DFT results

Within r2SCAN+rVV10, monoclinic As2 Ca1 Sb2 Sr1 (No. 6) is found to have a field gradient Vzz (Sr) of -0.75 ×10²¹ V/m², a field gradient's asymmetry (Sr) of 0.67, a quadrupole coupling size (Sr) of 5.57 MHz, a highest NQR line (Sr) of 0.893 MHz, a field gradient Vzz (Ca) of -0.44 ×10²¹ V/m² and a field gradient's asymmetry (Ca) of 0.89.
Al2BAs3 (I-4m2) (-1.5% biaxial strain in the (001) plane) was studied in PET-OMAD-S+D3(BJ) (machine-learned potential), where its mean lattice thermal conductivity at 300 K equals 38.92 W/(m K), its lattice thermal conductivity across the c axis at 300 K equals 46.37 W/(m K) and its mean lattice thermal conductivity at 300 K with a single isotope of each element equals 39.34 W/(m K).
Within r2SCAN+DMFT on the frontier bands at 600 K, Mg5VO6 (C2/m) is found to have an instantaneous local moment along one axis by DMFT on the frontier bands of 3 μB.
Within r2SCAN+rVV10, corrected for spin-orbit coupling, Cs2SnI6 double perovskite is found to have a formation energy of -1.07 eV/atom.
Within r2SCAN+rVV10, I41/amd In2S3(001) on Fm-3m MgS(100) is found to have a work of separation of 0.86 J/m², a shortest distance across of 2.58 Å and an interface dipole of 0.57 eV.
chalcopyrite CdGeP2 (I-42d) was studied in DFT (r2SCAN), where its strongest infrared line equals 345 cm-1, its strongest infrared line's intensity equals 429 km/mol, its total infrared intensity equals 1189 km/mol and its highest polar longitudinal frequency equals 393 cm-1.
orthorhombic Pd5 V1 (No. 38) was studied in DFT (r2SCAN), where its plasma frequency equals 2.91 eV, its rms Fermi velocity equals 2.29 ×10⁵ m/s, its resistivity times mean free path equals 16.1 ×10⁻¹⁶ Ω m², its lowest plasma frequency equals 2.23 eV, its highest plasma frequency equals 3.69 eV and its resistivity times mean free path along best axis equals 11.8 ×10⁻¹⁶ Ω m².
Ba6Au3Sb2As (C2/m) (C2/m order) was studied in hybrid DFT (HSE06), where its theoretical band gap equals 0.96 eV.
Ag2HgSiSe2S2 (C2) was studied in r2SCAN + spin-orbit coupling (remark: The undoped crystal's own electrons and holes change the coefficient by 10 μV/K or more up to 10¹⁸ per cm³ at 600 K and up to 10¹⁹ at 900 K, and the second set's often at heavier doping and lower temperature too. Those values, of which some even have their sign reversed, hang on the gap, and on giving electrons and holes the same relaxation time. r2SCAN usually makes a gap too narrow. HSE06 gives these bands a gap of 1.25 eV), where its undoped conductivity over relaxation time (600 K) equals 0.012 ×10¹⁸ per Ω m s and its undoped conductivity over relaxation time (900 K) equals 0.16 ×10¹⁸ per Ω m s.
Within r2SCAN+rVV10, the (11-23) surface of Al4Ge3SiSe4 (P3m1) is found to have a surface energy of 0.94 J/m2.
monoclinic Ca2 O5 W1 (No. 5) (at 300 K) was studied in DFT (r2SCAN), where its lattice thermal conductivity within one 100 nm grain (a) equals 3.8 W/(m K), its lattice thermal conductivity within one 100 nm grain (b) equals 3.1 W/(m K) and its lattice thermal conductivity within one 100 nm grain (c) equals 4.1 W/(m K).
tetragonal Er1 Ge1 V1 (No. 129) (double counting: fixed, bands: pbesol, kelvin: 600) was studied in PBEsol+DMFT at 600 K with a fixed double counting, paramagnetic (remark: 4f levels left out; 4f moments left out), where its paramagnet's gap by DMFT equals 0.0 eV, its mass enhancement by DMFT equals 1.15, its electronic heat capacity coefficient γ by DMFT, per formula unit equals 15.3 mJ/(mol K²), its paramagnet's largest lasting local moment along one axis by DMFT equals 0.35 μB and its largest instantaneous local moment along one axis by DMFT equals 1.93 μB.
Within r2SCAN+rVV10, Ba4WN4Cl2 (P21/m) is found to have a bulk over shear modulus of 1.98, a longitudinal sound speed of 3.28 km/s, a transverse sound speed of 1.80 km/s, a mean sound speed of 2.01 km/s, a Debye temperature of 205 K and a minimum lattice thermal conductivity of 0.45 W/(m K).
Within hybrid DFT (HSE06), N on O's site in δ′-SrSiO3 (P21/c) (site 4e at 0.32 0.06 0.54) is found to have a transition level above valence band (+3/+2) of 0.95 eV, a transition level below conduction band (+3/+2) of 5.56 eV, a transition level above valence band (0/-1) of 2.15 eV and a transition level below conduction band (0/-1) of 4.36 eV.
The (010) surface of monoclinic S3 Sc2 (No. 15) (21.7 Å film) was studied in optB86b-vdW, where its surface ionization energy equals 5.82 eV.
rhombohedral Ba6 Pt2 S1 (No. 148) was studied in DFT (r2SCAN), where its states at the Fermi level equals 0.78 per eV per atom.